Computed values

At the r²SCAN level, Lu substituting for Mg in post-perovskite MgGeO3 (space group Cmcm) (1 in 6) shows a lattice parameter along the a axis of 2.882 Å, a cell parameter along the b axis of 9.455 Å, a cell parameter along the c axis of 7.006 Å, an average of the 8 shortest interatomic distances from the doping site of 2.296 Å and a per-atom volume change ΔV/V_0 of 4.966 %. At the GGA-PBEsol level, ordered MgS0.6Se0.4 (space group No. 119) shows an E_f of -1.3 eV per atom.